Crystal, Space group, Theory, Result
Sr2CuIrO6, I4/m, r²SCAN+U, ⟨V_Bader⟩(Sr) 15.7 Å³; ⟨V_Bader⟩(Cu) 8.7 Å³; ⟨V_Bader⟩(Ir) 10.3 Å³; ⟨V_Bader⟩(O) 12.1 Å³
YCoIn4, Cmcm, r2SCAN, ⟨V_Bader⟩(Y) 17.8 Å³; ⟨V_Bader⟩(Co) 16.5 Å³; ⟨V_Bader⟩(In) 24.2 Å³
La2ScCrS6, P2_1/c, r2SCAN, ⟨V_Bader⟩(La) 20.5 Å³; ⟨V_Bader⟩(Sc) 9.9 Å³; ⟨V_Bader⟩(Cr) 9.7 Å³; ⟨V_Bader⟩(S) 26.0 Å³
CuAlTeS, I212121, r2SCAN, ⟨V_Bader⟩(Cu) 15.4 Å³; ⟨V_Bader⟩(Al) 6.7 Å³; ⟨V_Bader⟩(Te) 39.3 Å³; ⟨V_Bader⟩(S) 29.0 Å³
Nb6NiC4, Cmcm, r2SCAN, ⟨V_Bader⟩(Nb) 12.6 Å³; ⟨V_Bader⟩(Ni) 17.1 Å³; ⟨V_Bader⟩(C) 11.6 Å³
Ba5Al2S8, Cmce, r²SCAN+rVV10, ⟨V_Bader⟩(Ba) 26.2 Å³; ⟨V_Bader⟩(Al) 5.1 Å³; ⟨V_Bader⟩(S) 32.5 Å³
Ni2FeS4, Fd-3m, r2SCAN, ⟨V_Bader⟩(Ni) 9.6 Å³; ⟨V_Bader⟩(Fe) 12.2 Å³; ⟨V_Bader⟩(S) 20.1 Å³
ordered Sr0.5Ca0.5In0.5Al0.5, F-43m, r2SCAN, ⟨V_Bader⟩(Sr) 20.7 Å³; ⟨V_Bader⟩(Ca) 16.1 Å³; ⟨V_Bader⟩(In) 41.9 Å³; ⟨V_Bader⟩(Al) 39.4 Å³
HfZr6Al, P4/mmm, r2SCAN, ⟨V_Bader⟩(Hf) 25.8 Å³; ⟨V_Bader⟩(Zr) 21.0 Å³; ⟨V_Bader⟩(Al) 24.7 Å³
YNiAl6, P4/mmm, r2SCAN, ⟨V_Bader⟩(Y) 17.1 Å³; ⟨V_Bader⟩(Ni) 29.1 Å³; ⟨V_Bader⟩(Al) 15.4 Å³
K2Nb3Br9, C2/m, r²SCAN+rVV10, ⟨V_Bader⟩(K) 22.3 Å³; ⟨V_Bader⟩(Nb) 14.8 Å³; ⟨V_Bader⟩(Br) 34.9 Å³
Sc4Rh2PdAg, R-3m, r2SCAN, ⟨V_Bader⟩(Sc) 10.8 Å³; ⟨V_Bader⟩(Rh) 25.9 Å³; ⟨V_Bader⟩(Pd) 23.6 Å³; ⟨V_Bader⟩(Ag) 22.9 Å³
CrFeRh2, Pmmm, r2SCAN, ⟨V_Bader⟩(Cr) 10.1 Å³; ⟨V_Bader⟩(Fe) 10.5 Å³; ⟨V_Bader⟩(Rh) 16.2 Å³
Ti6ZnC, R-3, r2SCAN, ⟨V_Bader⟩(Ti) 14.7 Å³; ⟨V_Bader⟩(Zn) 22.1 Å³; ⟨V_Bader⟩(C) 14.2 Å³
CaPdAl, Imma, r2SCAN, ⟨V_Bader⟩(Ca) 13.7 Å³; ⟨V_Bader⟩(Pd) 27.0 Å³; ⟨V_Bader⟩(Al) 17.3 Å³
Cr9Ru4, R-3m, r2SCAN, ⟨V_Bader⟩(Cr) 10.5 Å³; ⟨V_Bader⟩(Ru) 16.5 Å³